Computed values

Calculations on LaNi2P2 [I4/mmm] with r²SCAN yield a S_vib(50 K) of 15.0 J/(mol K), a S_vib(100 K) of 51.0 J/(mol K), a S_vib(200 K) of 112.5 J/(mol K), a S_vib(298 K) of 156.5 J/(mol K), a S_vib(600 K) of 239.5 J/(mol K) and a S_vib(1000 K) of 302.5 J/(mol K).
Calculations on anti-Ruddlesden–Popper Ca4As2O [I4/mmm] with r²SCAN yield a CV at 50 K of 47.6 J/(mol K), a CV at 100 K of 105.0 J/(mol K), a CV at 200 K of 147.0 J/(mol K), a CV at 298 K of 160.3 J/(mol K), a CV at 600 K of 170.8 J/(mol K) and a CV at 1000 K of 172.9 J/(mol K).
Calculations on Au2 Be1 [I4/mmm] with r²SCAN yield an energy above hull (E_hull) of 0.0 meV atom⁻¹, a cohesive energy of the solid of 3.67 eV atom⁻¹, a density of states at the Fermi level of 0.23 per eV per atom, an unrenormalised electronic heat capacity coefficient of 1.65 mJ/(mol K²), a crystal density of 15.55 g/cm3 and a formation enthalpy with spin-orbit coupling of -0.136 eV atom⁻¹.
With r²SCAN, we obtain for Sr2CaPt4In3 [P-4m2] an energy above hull (E_hull) of 86 meV atom⁻¹, a cohesive energy of the solid of 4.37 eV atom⁻¹, a density of states at the Fermi level of 0.50 per eV per atom, an unrenormalised electronic heat capacity coefficient of 11.8 mJ/(mol K²), a crystal density of 9.20 g/cm3 and a formation enthalpy with spin-orbit coupling of -0.774 eV atom⁻¹.
With PET-MAD, harmonic, on a structure that the potential relaxed and DFT didn't, we obtain for Al4 C2 Ge1 [Fd-3m] an ω_upper/ω_lower of the lowest phonon gap (MLIP, 1 if none) of 1.12, an EZP (ML potential) of 68.2 meV atom⁻¹ and a vibrational entropy at 298 K by a learned potential of 122.5 J/(mol K).
Calculations on Ag2 Au4 Zn5 [P2/m] with r²SCAN yield an energy above hull (E_hull) of 56 meV atom⁻¹, a cohesive energy of the solid of 2.57 eV atom⁻¹, a density of states at the Fermi level of 0.24 per eV per atom, an unrenormalised electronic heat capacity coefficient of 6.3 mJ/(mol K²), a crystal density of 12.22 g/cm3 and a formation enthalpy with spin-orbit coupling of -0.139 eV atom⁻¹.
Calculations on CaPd6Pt6 [Immm] with r²SCAN yield an energy above hull (E_hull) of 44 meV atom⁻¹, a cohesive energy of the solid of 4.91 eV atom⁻¹, a density of states at the Fermi level of 1.08 per eV per atom, an unrenormalised electronic heat capacity coefficient of 33.0 mJ/(mol K²), a crystal density of 14.21 g/cm3 and a formation enthalpy with spin-orbit coupling of -0.236 eV atom⁻¹.
Calculations on As1 Co1 Fe1 [F-43m] with r²SCAN yield an energy above hull (E_hull) of 87 meV atom⁻¹, a cohesive energy of the solid of 4.23 eV atom⁻¹, a density of states at the Fermi level of 0.24 per eV per atom, an unrenormalised electronic heat capacity coefficient of 1.74 mJ/(mol K²) and a crystal density of 7.61 g/cm3.